Calculated properties

When Y2Co2Si in C2/c is calculated with DFT (r2SCAN), the conventional cell volume is 354.8 Å³ and the number of atoms in the cell is 20.

When CoMnNa2O3 in P212121 is calculated with PBE+U, the conventional cell volume (28 atoms) is 383.3 Å³ and the volume per atom is 13.69 Å³.

We ran DFT (PBEsol) on SrCuAuSn2 in P1 and found that its conventional cell volume (5 atoms) is 116.7 Å³.

When rock salt indium nitride in Fm-3m is calculated with hybrid DFT (HSE06), the conventional cell volume (8 atoms) is 99.76 Å³ and the volume per atom is 12.47 Å³.

When Cd4TeSSe2 in Pm is calculated with PET-OMat-S (machine-learned potential), the conventional cell volume is 243.7 Å³ and the number of formula units Z is 1.

When Ga2In2PAs3 in R3m is calculated with PET-MAD-S 1.6 (machine-learned potential), the conventional cell volume (hexagonal axes, 24 atoms) is 599.0 Å³.

When Ta2HgO6 in Imm2 is calculated with AM05, the conventional cell volume is 235.6 Å³ and the number of atoms in the cell is 18.

We ran hybrid DFT (HSE06) on HgMgSi2P4 in I-4 and found that its conventional cell volume is 334.9 Å³, its number of formula units Z is 2 and its volume per atom is 20.93 Å³.

We ran PET-OMat-S (machine-learned potential) on InBa2P2 in Cmc21 and found that its conventional cell volume (Z = 4) is 656.0 Å³ and its volume per atom is 32.80 Å³.

We ran PBE+D3(BJ) on GaInNAs in R3m and found that its conventional cell volume (hexagonal axes) is 229.3 Å³ and its number of formula units Z is 3.

We ran DFT (LDA) on CdZn4O5 in I-4m2 and found that its conventional cell volume (20 atoms) is 245.2 Å³.

We ran DFT (PBE) on Ti4N5 in I4/m and found that its conventional cell volume is 184.9 Å³ and its number of atoms in the cell is 18.

When Ti4RhAg in P4/mmm is calculated with r2SCAN+SOC, the conventional cell volume (6 atoms) is 97.42 Å³.

When BaSbSe2I in P212121 is calculated with r2SCAN+rVV10, the conventional cell volume is 684.4 Å³ and the number of atoms in the cell is 20.

We ran DFT (PBEsol) on Rh2MnSO8 in P2/m (remark: doubtful) and found that its conventional cell volume is 111.2 Å³ and its number of formula units Z is 1.

When Pd9SnPb2 in P-3m1 is calculated with MACE-MPA-0 (machine-learned potential), the conventional cell volume (Z = 1) is 206.8 Å³ and the volume per atom is 17.23 Å³.

When LuPdAu3 in Cm is calculated with DFT (r2SCAN), the conventional cell volume (Z = 2) is 180.4 Å³.

When Ga2AsBi in P-4m2 is calculated with DFT (PBEsol), the conventional cell volume (Z = 1) is 108.4 Å³.

When SrRhGa in P4/nmm is calculated with hybrid DFT (HSE06), the conventional cell volume (Z = 2) is 146.1 Å³ and the volume per atom is 24.35 Å³.

When AcNaPo2 in R-3m is calculated with hybrid DFT (HSE06), the conventional cell volume (hexagonal axes) is 471.1 Å³, the number of atoms in the cell is 12 and the volume per atom is 39.26 Å³.

When Na6ZnO4 in P63mc is calculated with r2SCAN+rVV10, the conventional cell volume is 281.6 Å³ and the number of atoms in the cell is 22.

When Pu2URb2Se6 in C2/m is calculated with r2SCAN+rVV10, the conventional cell volume (Z = 2) is 746.0 Å³.

We ran PET-OMat-S (machine-learned potential) on ScC2 in C2/c and found that its conventional cell volume is 140.7 Å³ and its number of atoms in the cell is 12.

We ran PBE+D3(BJ) on platinum disulfide (PtS2) in P-3m1 and found that its conventional cell volume (3 atoms) is 51.76 Å³ and its volume per atom is 17.25 Å³.